{"formula": "Bi2 F1 O9 Rb2 Sr4", "sg": "Cm, No. 8", "case": "long dopant–dopant distance", "xc": "r2SCAN", "remark": "doubtful: the cells may differ in a second way, such as a distortion that only some of them made, so their differences needn't come from the stated change", "interaction energy of the pair (negative for attraction) [eV]": -1.682}
{"formula": "La5ZrZn6Sn6", "sg": "P-31m", "case": "middle pair", "xc": "MACE-MPA-0 (machine-learned potential)", "interaction energy of the pair (negative for attraction) [eV]": -0.190}